Simulation summary

Q: What does DFT-r2SCAN give for Sr2MgCuZn2 (Ibam)?
A: The magnitude of C_Q(Mg) is 6.44 MHz, the highest zero-field quadrupole resonance frequency of the Mg nuclei is 1.88 MHz, the copper electric field gradient (V_zz) is 2.72 ×10²¹ V/m², the EFG asymmetry (Cu) is 0.51, the magnitude of C_Q(Cu) is 14.5 MHz and the highest zero-field quadrupole resonance frequency of the Cu nuclei is 7.54 MHz.

Task: estimate the DFT-r2SCAN result for Sc4SnBiN2 (P-6m2).
Answer: unscreened intraband plasma energy 4.36 eV, minimum unscreened plasma energy over polarizations 1.86 eV, energy of the lowest-lying plasmon 13.65 eV, −Re(ε)/Im(ε) at a wavelength of 633 nm 0.10 and α_s (opaque sample) 42 %

Q: What does DFT-HSE06 give for PbCu2GeS4 (I-42m)?
A: The ΔH_f is -0.43 eV atom⁻¹.

Task: estimate the r2SCAN shifted to the HSE06 gap+SOC result for AgBiO2 (P63/mmc).
Answer: computed absorption threshold measured from the band-gap energy 1.55 eV, absorption threshold for vertical transitions at α = 10 μm⁻¹ 3.01 eV, optical absorption coefficient for vertical transitions at a wavelength of 589 nm 0.00 per μm and maximum theoretical PV efficiency for a 0.5-micrometer-thick absorber (direct absorption only) 2.6 %

Task: estimate the r2SCAN+rVV10 result for ordered HgSe0.25S0.75 (Pmn21).
Answer: crystallographic density D_x 7.68 g/cm³, E_compound − E_competing phases 42 meV atom⁻¹ and E_coh 2.07 eV atom⁻¹

Q: What does DFT-PBEsol give for TiV5Mo2 (I4/mmm)?
A: The bulk modulus K is 204 GPa.

Q: What does DFT-r2SCAN give for Sr9Tl4H (I4/m)?
A: The R at λ = 450 nm is 46 %, the R at λ = 550 nm is 50 %, the R at λ = 633 nm is 53 % and the R at λ = 650 nm is 54 %.

Q: What does SCAN give for InAsO2 (R-3m) (at the lattice parameters of InScO2)?
A: The density of states N(E) averaged over approximately E_F ± 0.2 eV is 0.162 states/eV per atom and the average Fermi velocity is 9.964 10⁵ m/s.

Q: What does r2SCAN+rVV10 give for C14H13ClO4 (P-1)?
A: The formation energy relative to the convex hull is 219 meV atom⁻¹, the E_coh is 5.00 eV atom⁻¹ and the crystallographic density D_x is 1.53 g/cm³.

Task: estimate the r2SCAN+rVV10 result for Ba6PSe2Br3 (C2/m).
Answer: lightness (L*) 38, a* (CIELAB colour) -13, yellowness (b*) -7 and CIE 1976 a,b chroma 15

Task: estimate the DFT-r2SCAN result for La2PtCu3 (Pmm2).
Answer: elastic modulus c11 97.2 GPa, elastic modulus c12 60.0 GPa, elastic modulus c13 57.8 GPa, elastic modulus c22 119 GPa, elastic modulus c23 99.0 GPa and elastic modulus c33 123 GPa

Task: estimate the DFT-r2SCAN result for Sc10Ga3As3 (P-62m).
Answer: number of electrons per f.u. not assigned to any atom 0.41